First-principles data

C10H12O4 (P21) | r²SCAN+rVV10 shifted to the HSE06 gap | index of refraction at 589 nm for light polarized 51° from the c-axis 1.58 | index of refraction for b-polarized light (589 nm) 1.60 | refractive index n at 33° from [100] (λ = 589 nm) 1.66
Cs2Cu2MgBr6 (C2/m) | r²SCAN+rVV10 shifted to the HSE06 gap | n(589 nm, E ⊥ ab) 1.88 | index of refraction for b-polarized light (589 nm) 1.94 | n_a(589 nm) 1.95
RbHSeO4 (P1) | r²SCAN shifted to the HSE06 gap | principal refractive index at 589 nm (23° from b) 1.59 | index of refraction at 589 nm for light polarized 35° from the c-axis 1.60 | refractive index n at 53° from [100] (λ = 589 nm) 1.62
CuC5NH5Cl3 (P-1) | r²SCAN+rVV10 shifted to the HSE06 gap | refractive index n at 28° from [100] (λ = 589 nm) 1.69 | principal refractive index at 589 nm (54° from b) 2.10 | index of refraction at 589 nm for light polarized 19° from the c-axis 2.24
C10H12O4S (P21) | r²SCAN+rVV10 shifted to the HSE06 gap | index of refraction at 589 nm for light polarized 34° from the c-axis 1.64 | index of refraction for b-polarized light (589 nm) 1.74 | refractive index n at 56° from [100] (λ = 589 nm) 1.79
ordered Mg0.2Zn0.8S (P3m1) | r²SCAN shifted to the HSE06 gap | ordinary refractive index at 589 nm 2.29 | refractive index n in the crystallographic c direction at λ = 589 nm 2.30
CrGdON (Pca21) | r²SCAN shifted to the HSE06 gap | n_a(589 nm) 3.85 | index of refraction for b-polarized light (589 nm) 4.15 | refractive index n in the crystallographic c direction at λ = 589 nm 4.97
C13H18N8 (P-1) | r²SCAN+rVV10 shifted to the HSE06 gap | index of refraction at 589 nm for light polarized 27° from the c-axis 1.62 | refractive index n at 23° from [100] (λ = 589 nm) 1.77 | principal refractive index at 589 nm (28° from b) 1.94
C22H28N6O8Zn (P-1) | r²SCAN+rVV10 shifted to the HSE06 gap | principal refractive index at 589 nm (13° from b) 1.55 | refractive index n at 41° from [100] (λ = 589 nm) 1.87 | index of refraction at 589 nm for light polarized 22° from the c-axis 2.06
VLaON2 (P1) | r²SCAN shifted to the HSE06 gap | index of refraction at 589 nm for light polarized 49° from the c-axis 3.41 | refractive index n at 30° from [100] (λ = 589 nm) 3.54 | principal refractive index at 589 nm (33° from b) 3.86
KZnBr3·2H2O (P21/c) | r²SCAN shifted to the HSE06 gap | index of refraction at 589 nm for light polarized 21° from the c-axis 1.68 | index of refraction for b-polarized light (589 nm) 1.68 | refractive index n at 47° from [100] (λ = 589 nm) 1.73
Pu3NpNa3S8 (R-3m) | r²SCAN+rVV10 shifted to the HSE06 gap | ordinary refractive index at 589 nm 2.71 | refractive index n in the crystallographic c direction at λ = 589 nm 2.19
P-WCu2S4 | r²SCAN+rVV10 shifted to the HSE06 gap | ordinary refractive index at 589 nm 2.93 | refractive index n in the crystallographic c direction at λ = 589 nm 2.57
C2H6Ag2N12 (C2/c) | r²SCAN+rVV10 shifted to the HSE06 gap | index of refraction for b-polarized light (589 nm) 1.87 | refractive index n at 21° from [100] (λ = 589 nm) 2.45 | index of refraction at 589 nm for light polarized 22° from the c-axis 3.31
SnPbMg2Cs4 (Amm2) | r²SCAN shifted to the HSE06 gap | n_a(589 nm) 2.93 | index of refraction for b-polarized light (589 nm) 2.30 | refractive index n in the crystallographic c direction at λ = 589 nm 3.50
SnCdMgF6 (P312) | r²SCAN shifted to the HSE06 gap | ordinary refractive index at 589 nm 1.68 | refractive index n in the crystallographic c direction at λ = 589 nm 1.67